First-principles data

Compound	Symmetry	System	Functional	Computed band-gap energy [eV]
LiLa2AuO2Te2	P-4m2	+1.5% biaxial strain in the (001) plane	HISS	2.46